First-principles data

formula  symmetry  system  functional  remark  result
Zr8V  I4/mmm  -  DFT-PBEsol  not the ground state; doubtful  density of states within about 0.2 eV of the Fermi level 1.554 states/eV per atom
Ag2ZnSnTe2S2  Fmm2  holes  r2SCAN + SOC  The undoped crystal's own electrons and holes change the coefficient by 10 μV/K or more up to 10²⁰ per cm³ at 300 K, up to 10²⁰ at 600 K and up to 10²⁰ at 900 K, and the second set's often at heavier doping and lower temperature too. Those values hang on the overlap, and on giving electrons and holes the same relaxation time. r2SCAN can close a real gap. HSE06 gives these bands a gap of 0.24 eV  Seebeck coefficient at 900 K (doping 1e+18 per cm³) 8 μV/K; Seebeck coefficient at 900 K (doping 1e+19 per cm³) 16 μV/K; Seebeck coefficient at 900 K (doping 1e+20 per cm³) 82 μV/K; Seebeck coefficient at 900 K (doping 1e+21 per cm³) 110 μV/K
CaB2O4  Pbcn  -  DFT-r2SCAN  -  mean Bader basin volume (Ca) 11.9 Å³; mean Bader basin volume (B) 1.5 Å³; mean Bader basin volume (O) 15.5 Å³
AgCuIn  I4mm  -  PET-MAD-S 1.6 (machine-learned potential)  without LO-TO splitting  highest zone-center phonon frequency 163 cm⁻¹